DFT results

Within r2SCAN, CuAsO<sub>4</sub> in I-4, #82 is found to have a basal-plane hole effective mass of 2.4 m_0 and a hole effective mass along c of 5.3 m_0.

Cs<sub>2</sub>RbI<sub>3</sub> in P-3m1, #164 was studied in r2SCAN+rVV10, where its basal-plane hole effective mass equals 2.7 m_0 and its hole effective mass along c equals 3.2 m_0.

Within r2SCAN, BaScSe<sub>2</sub>F in P4/mmm, #123 is found to have a basal-plane hole effective mass of 0.34 m_0 and a hole effective mass along c of 1.9 m_0.

krausite (KFe(SO<sub>4</sub>)<sub>2</sub>·H<sub>2</sub>O) was studied in r2SCAN+U, where its hole effective mass along b equals 14 m_0 and its hole effective mass along [101] equals 20 m_0.

C<sub>7</sub>H<sub>7</sub>ClN<sub>2</sub> in Cc, #9 was studied in r2SCAN+rVV10, where its hole mass 15° off the c-axis equals 4.4 m_0, its valence-band hole effective mass at an angle of 15° to the reciprocal axis a* equals 4.5 m_0 and its hole effective mass along b equals 32 m_0.

Within r2SCAN, RaPbSi<sub>2</sub>O<sub>6</sub> in Cmcm, #63 is found to have an effective mass of holes in the a direction of 1.3 m_0 and a hole effective mass along c of 12 m_0.

K3Nd(PO4)2 in P21/m was studied in r2SCAN, where its effective mass of holes at 2° to the a-axis equals 7.6 m_0, its hole effective mass along b equals 10 m_0 and its m<sub>h</sub> at 2° to the (001) plane normal equals 27 m_0.

Cu<sub>2</sub>In<sub>2</sub>SiS<sub>6</sub> in Cc, #9 was studied in r2SCAN, where its hole effective mass along b equals 1.4 m_0, its hole mass 4° off the c-axis equals 2.1 m_0 and its valence-band hole effective mass at an angle of 4° to the reciprocal axis a* equals 3.9 m_0.

MgGa<sub>2</sub>H<sub>2</sub>F<sub>6</sub> in P-3m1, #164 was studied in r2SCAN+rVV10, where its basal-plane hole effective mass equals 15 m_0 and its hole effective mass along c equals 5.6 m_0.

C<sub>14</sub>H<sub>8</sub>Br<sub>2</sub>S<sub>2</sub> in C2/c, #15 was studied in r2SCAN+rVV10, where its hole effective mass along c equals 1.6 m_0, its hole effective mass along b equals 4.1 m_0 and its m<sub>h</sub>* (⊥ bc plane) equals 7.5 m_0.

C20H24N8O6S6 in P-1 was studied in r2SCAN+rVV10, where its valence-band hole effective mass at an angle of 6° to the reciprocal axis a* equals 1.1 m_0 and its hole effective mass at 2° from the b axis equals 2.4 m_0.

KCaH<sub>3</sub> in Pnma, #62 was studied in r2SCAN, where its effective mass of holes in the a direction equals 15 m_0, its hole effective mass along b equals 21 m_0 and its hole effective mass along c equals 26 m_0.

Within r2SCAN+U, Co<sub>3</sub>Cr<sub>4</sub>(PO<sub>4</sub>)<sub>6</sub> in P-1, #2 is found to have an effective mass of holes in the a direction of 2.6 m_0 and a m<sub>h</sub> at 31° to the (001) plane normal of 42 m_0.

Na<sub>3</sub>YPu<sub>2</sub>S<sub>6</sub> in C2/m, #12 was studied in r2SCAN, where its effective mass of holes in the a direction equals 1.2 m_0, its hole effective mass along b equals 3.1 m_0 and its hole effective mass perpendicular to the ab plane equals 15 m_0.

Within r2SCAN+U, Na2FeO4 in Cmcm is found to have an effective mass of holes in the a direction of 2.8 m_0, a hole effective mass along b of 5.5 m_0 and a hole effective mass along c of 14 m_0.

ordered BaSe<sub>0.75</sub>S<sub>0.25</sub> in Pmmm, #47 was studied in r2SCAN+rVV10, where its hole effective mass along b equals 0.59 m_0, its hole effective mass along c equals 1.1 m_0 and its effective mass of holes in the a direction equals 1.1 m_0.

Cd<sub>4</sub>OF<sub>6</sub> in P4<sub>2</sub>/nmc, #137 was studied in r2SCAN, where its basal-plane hole effective mass equals 4.5 m_0 and its hole effective mass along c equals 40 m_0.

SrSnCl<sub>4</sub> in I-4m2, #119 was studied in r2SCAN+rVV10, where its basal-plane hole effective mass equals 0.22 m_0.

Within r2SCAN, Zr<sub>3</sub>GeO<sub>8</sub> in I-42m, #121 is found to have a basal-plane hole effective mass of 2.8 m_0 and a hole effective mass along c of 2.4 m_0.

Within r2SCAN, NaLiAs2S4 in P1 is found to have an effective mass of holes at 8° to the ac-plane normal of 0.89 m_0, a m<sub>h</sub>* at 24° from [10−1] of 1.0 m_0 and an effective mass of holes at 5° to the a-axis of 2.6 m_0.

Within r2SCAN, Ba<sub>5</sub>Sb<sub>2</sub>O<sub>10</sub> in Cmc2<sub>1</sub>, #36 is found to have a hole effective mass along c of 24 m_0 and an effective mass of holes in the a direction of 28 m_0.

C15H18INO in P-1 was studied in r2SCAN+rVV10, where its effective mass of holes at 14° to the ac-plane normal equals 2.6 m_0, its m<sub>h</sub>* at 12° from [101] equals 7.7 m_0 and its m<sub>h</sub>* at 23° from [10−1] equals 12 m_0.

Na<sub>2</sub>Mg<sub>2</sub>WO<sub>6</sub> in C2/m, #12 was studied in r2SCAN, where its m<sub>h</sub>* at 10° from [101] equals 3.3 m_0, its hole effective mass along b equals 5.1 m_0 and its m<sub>h</sub>* at 5° from [10−1] equals 8.0 m_0.

Sr<sub>2</sub>GeI<sub>6</sub> in R-3m, #166 was studied in r2SCAN+rVV10, where its basal-plane hole effective mass equals 1.0 m_0.